Simulation summary

AM05 run on ordered Sn₀.₁Si₀.₄Ge₀.₅ [I4̄] finished: volume of the conventional unit cell (20 atoms) = 460.2 Å³
r2SCAN meta-GGA run on MgSr₃Ge₂O₈ [P2₁/c] finished: volume of the conventional unit cell = 381.4 Å³, number of atoms in the cell = 28
r2SCAN meta-GGA run on Sn₄Ag₄Sr₃ [Immm] finished: volume of the conventional unit cell = 604.1 Å³, number of atoms in the cell = 22, volume per atom = 27.46 Å³
DFT (PBEsol) run on NiLaAs₂ [P4/nmm] finished: volume of the conventional unit cell (Z = 2) = 157.8 Å³